columbite IrO2 by r²SCAN => heat of formation -0.9 eV per atom [measured: IrO2 (P42/mnm): formation enthalpy -242.7 kJ/mol (298.15 K)]
triclinic Li5Fe3Si2O10 (P-1, #2) by r2SCAN+U => heat of formation -2.3 eV per atom
tetragonal Li2ZnHfO4 (I-4m2, #119) by PBE0 => cell volume per atom 10 Å³/atom
rhombohedral YAlBr6 (R3, #146), start: r²SCAN by GW (G0W0@r2SCAN) => calculated energy gap 6.1 eV
antiperovskite K3AuO, ε_biax = -1.5% in the (001) plane by MACE-MPA-0+D3(BJ) (machine-learned potential) => strain energy 2.258 meV/atom, mean in-plane stress σ∥ (positive = tensile) -0.901 GPa
2H-PbI2 (P-3m1, #164), nanosheet, layer count 4 by PBE+D3(BJ) => cleavage energy 0.2 J m⁻²
GaN: the GaN(10−10) surface with 2 Cl and 1 H added, structure 1015a4 by PBEsol => relative energy (starting structure = 0) -0.54 eV
rhombohedral ordered MnSe0.4S0.6 (R-3m, #166) by HSE => calculated minimum vertical gap between the valence and conduction bands 3.03 eV